Within r2SCAN, C2 Ge1 Nb6 Sn1 (Amm2) is found to have an average distance between Ge and its 8 nearest neighbours of 2.705 angstrom.

Within r2SCAN, Ba7H12F2 (P-6) is found to have a hull distance of 55 meV atom⁻¹, a crystal binding energy relative to isolated atoms of 3.19 eV/atom and a ρ_calc of 4.39 g/cc.

Within r2SCAN, B1 Be1 Hf1 (P-6m2) is found to have an E_f of -0.66 eV/atom.

Within r2SCAN, Al1 As2 In4 P3 (Imm2) is found to have a hole effective mass mh* harmonically averaged over directions of 0.344 m_0 and a median photon energy hν for optical transitions of 4.339 eV.

As1 K1 Te3 (Immm) was studied in HSE06, where its calculated E_gap equals 0.00 eV.

Within r2SCAN, Rh1 Si1 Ti1 (P21/m) is found to have a Ti 3d partial density of states at the Fermi level per eV per Ti atom of 0.93, a Rh 4d partial density of states at the Fermi level per eV per Rh atom of 0.49 and a Si 3p partial density of states at the Fermi level per eV per Si atom of 0.23.

Within r2SCAN, ScZrGe (P4/nmm) is found to have an unscreened intraband plasma energy of 3.03 eV, a lowest principal unscreened plasma frequency of 1.88 eV, a lowest bulk plasmon energy of 16.16 eV, an absorptance averaged over the solar spectrum in the opaque limit of 48 %, a light transmittance τv of a 10 nm layer of 21 % and a width of the hyperbolic frequency range of 0.00 eV.

amorphous nickel-zirconium-silicon (62 at.% Ni, 25 at.% Zr and 13 at.% Si) was studied in r2SCAN (remark: a learned potential made the glass), where its electrical resistivity at 300 K from the Kubo-Greenwood formula equals 178 μΩ-cm.

A randomly mixed alloy of (Y0.25Sc0.75)2O3 (Ia-3) was studied in HSE06, where its calculated energy gap including spin-orbit interaction equals 5.75 eV and its calculated lowest direct bandgap equals 5.77 eV.

largely disordered CrSr on amorphous ZrO2 with 2 O/nm² between them was studied in r2SCAN (remark: a learned potential made the glass; this method failed its lab check), where its effective work function equals 3.371 eV.

Within r2SCAN+rVV10 with HSE06 band edges, Br on the Te site in In1 Si1 Te1 (R-3m) (defect formation energy minimized over growth conditions) (remark: further charges may be stable) is found to have an energy of formation for net charge +1 with the electron chemical potential at the VBM of 0.01 eV and an energy of formation for net charge -1 with the electron chemical potential at the VBM of 1.60 eV.

Ag1 Mo1 Pt6 (P4/mmm) was studied in r2SCAN, where its electronic DOS at the Fermi energy equals 0.78 per eV per atom.

ilmenite-type CoTiO3 was studied in r2SCAN+U, where its Co 3d PDOS per atom integrated over occupied states equals 7.2, its occupied Co 3d band center relative to the valence band maximum equals -2.54 eV, its Ti 3d PDOS per atom integrated over occupied states equals 1.9, its occupied Ti 3d band center relative to the valence band maximum equals -3.70 eV, its O 2p PDOS per atom integrated over occupied states equals 5.0 and its occupied O 2p band center relative to the valence band maximum equals -3.19 eV.

Within r2SCAN+U, SrLaMo2O8 (I-4) is found to have a √⟨u²⟩ per Cartesian component for Sr at 0 K of 0.040 angstrom, a √⟨u²⟩ per Cartesian component for La at 0 K of 0.034 angstrom, a √⟨u²⟩ per Cartesian component for Mo at 0 K of 0.036 angstrom and a √⟨u²⟩ per Cartesian component for O at 0 K of 0.062 angstrom.

Within r2SCAN+rVV10, CsCuAmS3 (Cmcm) is found to have a mean Bader charge on cesium atoms of 0.81 e, a mean Bader charge on copper atoms of 0.52 e, a mean Bader charge on americium atoms of 1.75 e and a mean Bader charge on sulfur atoms of -1.03 e.

Within r2SCAN, Ca1 Mg1 Sn1 (P21/m) is found to have a 46 component of the elastic stiffness tensor in Voigt notation of 0.6 GPa.

Sb1 Si1 Te2 Y4 (P2/m) was studied in r2SCAN+rVV10, where its average Bader volume per Y atom equals 16.8 Å3, its average Bader volume per Si atom equals 36.3 Å3, its average Bader volume per Sb atom equals 40.6 Å3 and its average Bader volume per Te atom equals 41.3 Å3.

RaCeMn2O5 (P4/mmm) was studied in r2SCAN+U, where its magnitude of the spin contribution to the cerium magnetic moment in the presence of SOC equals 0.67 μB, its magnitude of the spin contribution to the manganese magnetic moment in the presence of SOC equals 3.82 μB and its net spin moment μS from a spin-orbit calculation equals 0.67 μB per formula unit.

Fe1 Mn1 Ni14 (P4/mmm) was studied in r2SCAN, where its average Bader volume per Mn atom equals 9.8 Å3, its average Bader volume per Fe atom equals 10.1 Å3 and its average Bader volume per Ni atom equals 10.9 Å3.

the orthorhombic CaTiO3 (010) surface (Pnma) (O termination above Ti, from the bulk band edges) was studied in r2SCAN, where its CBM depth below vacuum equals 4.16 eV.

Within r2SCAN, B4 Hf1 V3 (Pmm2) is found to have a bulk modulus K of 251 GPa.

Eu3 La1 O16 V4 (C222) was studied in r2SCAN, where its hull distance equals 4 meV atom⁻¹, its crystal binding energy relative to isolated atoms equals 6.16 eV/atom and its ρ_calc equals 5.12 g/cc.

A neutral Pd vacancy in Ga3 Pd1 Zr2 (Cm) was studied in r2SCAN, where its change in total cell magnetization due to one vacancy equals 0.00 μB.

Within r2SCAN+rVV10, Ga2 Ni1 Se4 (P-3m1) (remark: without LO-TO splitting) is found to have a highest optical phonon frequency at Γ of 316 cm-1.